[r2SCAN meta-GGA] monoclinic Al2NiPt (Cm, #8): unit-cell volume = 107.1 Å³, number of formula units Z = 2
[r2SCAN meta-GGA] orthorhombic Be9C3N2 (Pnnm, #58): unit cell volume = 380.2 Å³, number of formula units Z = 4